| crystal | symmetry | case | functional | computed Eg [eV] |
|---|---|---|---|---|
| Co2SnGe2 | P-3m1 | on the lattice of Co2GaGe2 | GGA-PBEsol | 0.0 |